Q: What does DFT-r2SCAN give for the (10-10) surface of TiWC2 (P63/mmc)?
A: The r2SCAN E_ads(N2, molecular) is -1.15 eV.